Calculated properties

We ran the study of a defect (r2SCAN+rVV10, against HSE06's band edges, with one trapped carrier's self-interaction removed) on an As_Se center in CdAlAsSe (R3m, rhombohedral) and found that its defect formation energy for a midgap Fermi level, minimized over the allowed atomic chemical potentials is 0.53 eV. When SiO₂ (Ia-3d, cubic) is calculated with HSE06, the formation enthalpy is -2.92 eV/atom. Measurements on SiO2 (alpha quartz, P3121) find a formation enthalpy of -910.94 kJ/mol.